orthorhombic MgTi<sub>2</sub>Pt<sub>2</sub> (Immm) | DFT (PBEsol) | lowest optical phonon at the zone centre (negative if imaginary): 88.66 cm⁻¹
tetragonal Be<sub>2</sub>SnGeP<sub>4</sub> (I-4) | HSE06 hybrid DFT | calculated least direct gap: 1.83 eV | calculated band gap with spin-orbit coupling: 1.58 eV | density: 3.73 g/cm³ | energy above competing phases: 18 meV/atom
orthorhombic K<sub>5</sub>Ti<sub>3</sub>ON<sub>5</sub> (Ima2) | r2SCAN meta-GGA | density: 2.68 g/cm³ | cohesive energy: 4.41 eV/atom
orthorhombic Fe<sub>3</sub>Al<sub>2</sub>Si<sub>4</sub> (Cmcm), neutral Fe monovacancy (V<sub>Fe</sub>), Wyckoff 4c, x = 0, y = 0.15, z = 0.25, iron-rich | r2SCAN meta-GGA | unrelaxed formation energy: 2.68 eV | change of net moment: 0.0 μB
tetragonal Ni<sub>5</sub>Pt<sub>7</sub> (P4/mmm) | r2SCAN meta-GGA | energy of formation: -0.1 eV per atom
Pd8InP2 (C2/m) | r2SCAN meta-GGA | absorption of a small sphere in water (400 to 700 nm): 21 μm²/μm³ | absorption of a small sphere in water (700 to 1350 nm): 5.3 μm²/μm³
Bi3IrS6 (P21/m) | HSE06 hybrid DFT | calculated layer band gap: 1.49 eV
YCuSnSe2S (Cmcm), electrons | HSE06+SOC | Seebeck coefficient at 300 K (doping 1e+18 per cm³): -627 μV/K | Seebeck coefficient at 300 K (doping 1e+19 per cm³): -430 μV/K | Seebeck coefficient at 300 K (doping 1e+20 per cm³): -238 μV/K | Seebeck coefficient at 300 K (doping 1e+21 per cm³): -72 μV/K
IrSn4 (P3121), at 300 K | r2SCAN meta-GGA | frequency below which heat is carried in 100 nm grains (50%): 42 cm-1 | frequency below which heat is carried in 100 nm grains (90%): 104 cm-1
monoclinic Cu<sub>2</sub>CdSnSe<sub>2</sub>S<sub>2</sub> (C2), n-type conduction | HSE06+SOC | highest power factor over relaxation time (with a coefficient of at least 100 microvolt per K, 900 K): 6.6 ×10¹⁰ W/(m K² s)
(11-20)-oriented hexagonal YPtP surface (P-6m2), 10.2 Å thick layer | DFT-LDA | density of states within about 0.2 eV of the Fermi level: 0.353 states/eV per atom
full-Heusler Co<sub>2</sub>FeAl(110) on top of tetragonal InGaP<sub>2</sub>(100) [zincblende (110)] | r2SCAN+rVV10 with HSE06 band edges (remark: this method failed a lab check: a barrier's change between two metals on one substrate) | electron barrier: 0.54 eV | hole barrier: 1.24 eV
hexagonal Y<sub>3</sub>FeAlS<sub>7</sub> (P6<sub>3</sub>) | r2SCAN meta-GGA | energy above hull: 18 meV/atom | cohesive energy: 5.29 eV/atom | density: 3.87 g/cm³
tetragonal Fe<sub>2</sub>NiP (I-4) | DFT (PBE) | lattice constant a: 8.975 Å | lattice constant c: 4.369 Å [experimental value: a = 9.04, c = 4.462 Å (rhabdite, Ni3P type, single crystal, natural meteorite crystal, X-ray diffraction)]
orthorhombic Er<sub>2</sub>Ni<sub>3</sub>Si<sub>5</sub> (Ibam) | r2SCAN meta-GGA | mean Bader charge (Er): 1.61 e | mean Bader charge (Ni): -0.86 e | mean Bader charge (Si): -0.13 e
La3YbO4Se3 (Amm2) | r2SCAN meta-GGA | sizes of spin moments (with spin-orbit coupling, Yb): 0.69 μB
triclinic Cr<sub>4</sub>OF<sub>11</sub> (P-1) | r2SCAN+U | energy above hull: 28 meV/atom | density: 3.93 g/cm³
CsClI6 (R-3m) | DFT-LDA | elastic Debye temperature: 113.7 K
tetragonal CaFeSn<sub>3</sub> (I4mm) | r2SCAN meta-GGA | sizes of spin moments (with spin-orbit coupling, Fe): 2.22 μB | net spin moment (with spin-orbit coupling): 1.80 μB per formula unit
hexagonal Cu<sub>3</sub>In (P6<sub>3</sub>/mmc) | r2SCAN, for the best-conducting or the mean polarisation (remark: above a zero of ε1 at 2.44 eV that is too damped to count) | energy of the lowest plasmon for the best-conducting or the mean polarisation: 12.61 eV
La2CdO2S2 (P42/nmc) | r2SCAN meta-GGA | energy above hull: 26 meV/atom | cohesive energy: 5.61 eV/atom | density: 5.56 g/cm³
orthorhombic Sc<sub>6</sub>Au<sub>5</sub> (Immm) | r2SCAN meta-GGA | colour CIELAB (L*): 68 | colour CIELAB (a*): 14 | colour CIELAB (b*): 9 | colour CIELAB (C*): 17
Na2AgAs (Cmcm) | r2SCAN meta-GGA | rms displacement along one axis at 0 K (Na): 0.077 Å | rms displacement along one axis at 0 K (Ag): 0.046 Å | rms displacement along one axis at 0 K (As): 0.047 Å
monoclinic Hg<sub>3</sub>SbI<sub>3</sub> (Pm) | r2SCAN+rVV10 | electron mass (along b): 0.049 m_e | electron mass (at 19° from [10−1]): 0.25 m_e | electron mass (at 17° from [101]): 0.60 m_e
2H-PbI<sub>2</sub> | r2SCAN+rVV10 | mean Bader charge (Pb): 1.00 e | mean Bader charge (I): -0.50 e
orthorhombic Gd<sub>2</sub>YMg<sub>3</sub>RhIr<sub>2</sub> (Amm2) | r2SCAN meta-GGA | nearest neighbours (Mg–Rh): 2.69 Å | nearest neighbours (Mg–Ir): 2.80 Å | nearest neighbours (Gd–Ir): 2.98 Å | nearest neighbours (Y–Ir): 2.99 Å
F-43m GaP(100) on P63/mmc Na3Sb(10-11), fit 3 | r2SCAN+rVV10 | work of separation: 0.928 J/m² | shortest distance across: 2.60 Å | interface dipole: 2.34 eV
tetragonal VPd<sub>9</sub>In<sub>2</sub> (P4/mmm) | r2SCAN meta-GGA | bulk modulus: 165 GPa
hexagonal ZnMoN<sub>2</sub> (P-6m2) | r2SCAN meta-GGA | volume: 11 Å³ per atom
rhombohedral LiCa<sub>2</sub>Rh<sub>3</sub> (R-3m) | r2SCAN meta-GGA | plasma frequency: 4.48 eV | rms Fermi velocity: 4.86 ×10⁵ m/s | resistivity times mean free path: 14.5 ×10⁻¹⁶ Ω m² | lowest plasma frequency: 1.71 eV | highest plasma frequency: 5.35 eV | resistivity times mean free path along best axis: 10.2 ×10⁻¹⁶ Ω m²
NbVInC (P-3m1) | r2SCAN meta-GGA | bulk modulus: 158 GPa
tetragonal LiLaMo<sub>2</sub>O<sub>8</sub> (I-4) | r2SCAN meta-GGA | electron mass (in the ab plane): 2.8 m_e